Simulation summary

[GGA-PBEsol] GaAu5Sc6 (Cmmm, no. 65): unit cell volume (24 atoms) = 452.4 Å³, volume per atom = 18.85 Å³
[r²SCAN+rVV10] AuPt (R-3m, no. 166): unit cell volume (hexagonal axes, Z = 3) = 96.41 Å³
[MACE-MPA-0 (machine-learned potential)] PbGeS2O8 (R-3m, no. 166): unit cell volume (hexagonal axes) = 464.3 Å³, number of formula units Z = 3, volume per atom = 12.90 Å³
[GGA-PBE] In8NiLa2 (P4/mmm, no. 123): unit cell volume (11 atoms) = 279.1 Å³, volume per atom = 25.37 Å³
[OFR2] GaPt2TiCa (I-4m2, no. 119): unit cell volume (Z = 2) = 188.1 Å³, volume per atom = 18.81 Å³
[GGA-PBEsol] ZnCdTe2 (Cm, no. 8): unit cell volume (16 atoms) = 495.7 Å³
[r²SCAN] Li4SrBa (Immm, no. 71): unit cell volume = 440.0 Å³, number of atoms in the cell = 12
[optB88-vdW] KBrF (I4/mmm): unit cell volume = 284.0 Å³, number of atoms in the cell = 12
[MACE-MPA-0 (machine-learned potential)] GaCuZn2Se4 (Amm2, no. 38): unit cell volume (Z = 2) = 373.2 Å³
[GGA-PBEsol] Li3ZnSc8Ni4 (I4/mmm): unit cell volume = 558.1 Å³, number of formula units Z = 2, volume per atom = 17.44 Å³
[r²SCAN] FeCa2O4 (Cmce, no. 64): unit cell volume (Z = 4) = 329.0 Å³, volume per atom = 11.75 Å³
[PET-OMat-S (machine-learned potential)] Mn4CaGe6 (I-42m, no. 121): unit cell volume = 361.4 Å³, number of formula units Z = 2